First-principles data

Task: estimate the SevenNet-0 (machine-learned potential) result for the copper selenide Cu3Se2 (space group P-42_1m).
Answer: unit cell volume (10 atoms) 177.2 Å³

Task: estimate the HSE06 result for In2SiSTe2 (space group P3m1).
Answer: unit cell volume (Z = 1) 161.3 Å³ and volume per atom 26.89 Å³

Task: estimate the HISS result for the barium cobalt oxide Ba2CoO3 (space group Immm) (remark: doubtful).
Answer: unit cell volume (Z = 2) 198.8 Å³

Q: What does PBEsol give for FeCo2Ni4Au intermetallic (space group Pmm2)?
A: The unit cell volume is 90.56 Å³, the number of atoms in the cell is 8 and the volume per atom is 11.32 Å³.

Task: estimate the optB86b-vdW result for MnRh2In (space group P4/mmm).
Answer: unit cell volume 60.43 Å³, number of formula units Z 1 and volume per atom 15.11 Å³

Task: estimate the r2SCAN result for Zr5CTe3 (space group Pnma).
Answer: unit cell volume 977.4 Å³ and number of atoms in the cell 36

Task: estimate the HSE06 result for Mg4AuTl intermetallic (space group I422).
Answer: unit cell volume (12 atoms) 270.0 Å³ and volume per atom 22.50 Å³

Task: estimate the r2SCAN result for Fe3Ir4Ga intermetallic (space group P4_2/mmc).
Answer: unit cell volume (64 atoms) 864.6 Å³

Q: What does LDA give for Cd3ZnS4 (space group P3m1)?
A: The unit cell volume is 179.1 Å³ and the number of atoms in the cell is 8.

Task: estimate the PET-OMat-S (machine-learned potential) result for TaTiRu3Co3 intermetallic (space group P4mm).
Answer: unit cell volume 105.6 Å³ and number of atoms in the cell 8

Q: What does RPBE give for the indium lithium oxide InLiO (space group P4/mmm)?
A: The unit cell volume (3 atoms) is 43.84 Å³ and the volume per atom is 14.61 Å³.

Q: What does PBE give for Na4CoSn2 intermetallic (space group C2/m)?
A: The unit cell volume (Z = 4) is 733.0 Å³.

Task: estimate the LDA result for the tin oxide SnO (space group Pnma) (remark: doubtful: it relaxed to a cell whose proportions differ from the given one's by over 8%).
Answer: unit cell volume 133.8 Å³ and number of formula units Z 4

Q: What does HSE06+D3 give for ZnIn2Te2O10 (space group P-42_1m)?
A: The unit cell volume is 348.6 Å³, the number of formula units Z is 2 and the volume per atom is 11.62 Å³.

Q: What does HSEsol give for SrBiO2Br (space group Cmcm)?
A: The unit cell volume is 408.4 Å³, the number of formula units Z is 4 and the volume per atom is 20.42 Å³.

Q: What does r2SCAN+rVV10 give for the rubidium nickel fluoride Rb2NiF6 (space group Fm-3m)?
A: The unit cell volume (36 atoms) is 570.2 Å³.

Q: What does r2SCAN give for Cs3Bi2I6Cl3 (space group P-3m1)?
A: The unit cell volume (Z = 1) is 608.9 Å³ and the volume per atom is 43.49 Å³.

Task: estimate the HSE06 result for Cu2In2Se3S (space group C2).
Answer: unit cell volume 383.8 Å³ and number of formula units Z 2

Task: estimate the MACE-MPA-0 (machine-learned potential) result for L12 TiZn3 (space group Pm-3m).
Answer: unit cell volume 60.69 Å³ and number of atoms in the cell 4

Task: estimate the B3LYP result for helvite (Be3Mn4Si3O12S).
Answer: unit cell volume (46 atoms) 577.3 Å³

Q: What does SevenNet-0 (machine-learned potential) give for the tin silicide Sn4Si3 (space group R3m)?
A: The unit cell volume (hexagonal axes) is 1207 Å³, the number of formula units Z is 6 and the volume per atom is 28.75 Å³.

Q: What does PBE give for the manganese iridium aluminum boride Mn2Ir5AlB2 (space group P4/mbm)?
A: The unit cell volume is 257.2 Å³, the number of atoms in the cell is 20 and the volume per atom is 12.86 Å³.

Q: What does PBE give for the gallium aluminum nitride GaAlN2 (space group Pmn2_1)?
A: The unit cell volume is 89.69 Å³, the number of formula units Z is 2 and the volume per atom is 11.21 Å³.

Task: estimate the r2SCAN+D3(BJ) result for GaB5N6 (space group P-62m).
Answer: unit cell volume 114.8 Å³ and number of atoms in the cell 12

Q: What does PBEsol give for In2Al4PAs5 (space group Cm)?
A: The unit cell volume (Z = 2) is 577.8 Å³.

Task: estimate the r2SCAN result for Ti2Mo3 intermetallic (space group R-3m).
Answer: unit cell volume (hexagonal axes, 15 atoms) 235.8 Å³ and volume per atom 15.72 Å³

Task: estimate the r2SCAN result for In2AlNAs2 (space group I-4m2).
Answer: unit cell volume 261.4 Å³ and number of atoms in the cell 12

Q: What does HSE06 give for RuIr5 intermetallic (space group Cmmm)?
A: The unit cell volume is 166.1 Å³ and the number of formula units Z is 2.

Task: estimate the MACE-MPA-0 (machine-learned potential) result for Mg5SeTe4 (space group R3m).
Answer: unit cell volume (hexagonal axes) 982.0 Å³ and number of atoms in the cell 30

Task: estimate the PET-OMat-S (machine-learned potential) result for Mn2CoMg intermetallic (space group F-43m).
Answer: unit cell volume 211.0 Å³, number of atoms in the cell 16 and volume per atom 13.19 Å³

Q: What does r2SCAN give for the strontium copper oxide SrCu2O2 (space group I4_1/amd)?
A: The unit cell volume (20 atoms) is 293.2 Å³ and the volume per atom is 14.66 Å³.

Q: What does MACE-MPA-0 (machine-learned potential) give for ordered PtGe0.5Si0.5 (space group Pmc2_1)?
A: The unit cell volume (8 atoms) is 127.7 Å³.